DFT results

crystal; symmetry; system; theory; longest distance from S to its first shell of neighbours [Å]; mean transverse strain [%]
Cd4S3Te; Cm; -1.5% uniaxial strain along [100]; HSE06; 2.606; 0.518